Simulation summary

We ran r2SCAN+rVV10 on α-Mg₃Sb₂(101̄1) on a cubic CdSe(100) substrate and found that its work of separation is 0.71 J/m², its shortest distance across is 2.58 Å and its interface dipole is -0.53 eV.
We ran r2SCAN+rVV10 on P42/mnm TiO2(101) on P212121 BaGeO3(001), fit 2 and found that its work of separation is 1.19 J/m² and its shortest distance across is 2.03 Å.